{"compound": "MgFe3Cr8O16", "space_group": "P-4m2, No. 115", "method": "r2SCAN+U, for one domain at 0 K", "magnitude of the longitudinal piezoelectric coefficient d33 along c [pC/N]": 0.0}